Formula	Space group	System	Method	Remark	Result	lab value
Nb8Mn12Be3Zn (001)	P2/m, no. 10	no spin	PBEsol	-	work function 3.9 eV	-
GeTiO4	Cmmm	on the lattice of GeSiO4	PET-OMAD-S+D3(BJ) (machine-learned potential)	-	lowest optical phonon at the zone centre (negative if imaginary) -155.8 cm⁻¹	-
Ba5V3O12F apatite	-	at 300 K	r²SCAN	-	frequency below which heat is carried (50%) 33 cm-1; frequency below which heat is carried (90%) 101 cm-1	-
Y4Zn5Ge6	Cmc2_1, no. 36	-	r²SCAN	-	mean Bader charge (Y) 1.67 e; mean Bader charge (Zn) 0.11 e; mean Bader charge (Ge) -1.20 e	-
Cs2PaIBr5	I4mm	-	r2SCAN+rVV10	-	formation energy -1.9 eV per atom	-
ordered Hf0.25Zr0.5Ti0.25O2	C222, no. 21	+3% biaxial strain in the (010) plane	LDA	-	volume 13 Å³ per atom	-
NiCuSn4	P4/mmm, no. 123	-	LDA	-	density of states within about 0.4 eV of the Fermi level 0.406 states/eV per atom	-
Ca2(PO4)Br	Pbcm, no. 57	-	r²SCAN	-	formation energy -3.0 eV per atom	-
Ag3SnP7	P2_1/m, no. 11	free carriers (electrons)	HSE06 + SOC	-	highest power factor over relaxation time (with a coefficient of at least 100 microvolt per K, 300 K) 9.1 ×10¹⁰ W/(m K² s)	-
ordered Sn0.2Ge0.8S0.4Se0.6 (11-20)	R3m, no. 160	5.9 Å film	HSE06	doubtful: the cells may differ in a second way, such as a distortion that only some of them made, so their differences needn't come from the stated change	surface ionization energy 4.8 eV	-
TaVNi12In2	I4/mmm, no. 139	-	r²SCAN	-	theoretical band gap 0.0 eV	-
2H-MoS2	P6_3/mmc, no. 194	point defect Ru_i	r2SCAN+rVV10 with HSE06 band edges	further charges may be stable	zero phonon line (hole capture at charge -1) 0.81 eV; relaxation energy (hole capture at charge -1) 0.06 eV; emission peak if radiative (hole capture at charge -1) 0.75 eV; emission width at 300 K (hole capture at charge -1) 0.13 eV	-
ScHfCoRh	F-43m	-	r²SCAN	-	formation energy -0.7 eV per atom	-
Ti6GaGe	P-6m2, no. 187	-	r²SCAN	-	absorption of a small sphere in water (400 to 700 nm) 15 μm²/μm³; absorption of a small sphere in water (700 to 1350 nm) 5.0 μm²/μm³	-
LiCa2NpSe4	P2/m, no. 10	-	r2SCAN+rVV10	-	hole mass (along b) 0.19 m_e; hole mass (along [101]) 2.3 m_e; hole mass (along [10−1]) 27 m_e	-
La2CrVS6	P2_1/c, no. 14	-	r²SCAN	-	energy above hull 19 meV/atom; cohesive energy 5.20 eV/atom; density 4.60 g/cm³	-
LN-type ZnSnO3	-	point defect Sc_Zn, 1 in 8	LDA	doubtful: it includes the strain energy of another functional's geometry	substitution energy -4.5 eV	-
NaCl-type GaTe	-	-	r2SCAN+rVV10	-	density 6.63 g/cm³; energy above competing phases 185 meV/atom; cohesive energy 3.00 eV/atom; states at Fermi level 0.36 per eV per atom	GaTe (monoclinic, C2/m): density 5.44 g/cm³
SnS2	R-3m, no. 166	-	optB88-vdW	-	lowest optical phonon at the zone centre (negative if imaginary) 26.20 cm⁻¹	-
Rb3SrNp2O9	P3m1, no. 156	-	r2SCAN+U	-	electrons per atom (filled shells, Rb 4p) 5.9; band centre from the valence band top (filled shells, Rb 4p) -8.92 eV; electrons per atom (filled shells, Np 6d) 1.7; band centre from the valence band top (filled shells, Np 6d) -2.91 eV; electrons per atom (filled shells, Np 5f) 3.5; band centre from the valence band top (filled shells, Np 5f) -1.62 eV	-
LiVRuSi	F-43m, no. 216	-	r²SCAN	-	energy above hull 9 meV/atom; cohesive energy 4.84 eV/atom; density 6.30 g/cm³	-
Sc2Co2Si	C2/c, no. 15	-	HSE06	-	theoretical band gap 0.0 eV	-
Mn3CrSe8	R-3m, no. 166	-	PBEsol	-	resistivity at 300 K (a) 89 μΩ cm; resistivity at 300 K (c) 380 μΩ cm	-
Bi2TeSe2	R3m	-	r2SCAN+rVV10	-	bulk modulus 32 GPa	-
La2Pt3AlSn4	P-4m2	-	r²SCAN	-	absorption of a small sphere in water (400 to 700 nm) 15 μm²/μm³; absorption of a small sphere in water (700 to 1350 nm) 6.9 μm²/μm³	-
ZnGa2O4	R-3, no. 148	neutral point defect V_O, O-rich	r²SCAN	-	formation energy 4.4 eV	-
ordered AcLa2O4I0.5Br0.5	I4/mmm, no. 139	-	PBEsol	-	hole mass (harmonic mean over directions) 1.651 m_e	-
a-Ge16Te34Se50	-	-	r2SCAN+rVV10	a learned potential made the glass	mean Born charge (Ge) 2.63 e; mean Born charge (Se) -1.25 e; mean Born charge (Te) 0.58 e	-
SrMgPt2Ga4	Amm2, no. 38	-	OFR2	-	density of states within about 0.2 eV of the Fermi level 0.325 states/eV per atom	-
Ag2ZnSnTeS3	Cm, no. 8	-	r2SCAN+rVV10 shifted to the HSE06 gap	-	refractive index at long wavelengths 2.73; electronic permittivity 7.44; refractive index at 589 nm 2.85; birefringence at long wavelengths 0.120; birefringence at 589 nm 0.691; onset of direct absorption at 1 per μm 0.98 eV	-
HfCoRhGa	F-43m	-	r²SCAN	-	bulk modulus 185 GPa	-
Na3PoS2	Ibam, no. 72	-	r2SCAN+rVV10	-	colour CIELAB (L*) 60; colour CIELAB (a*) -7; colour CIELAB (b*) 4; colour CIELAB (C*) 8	-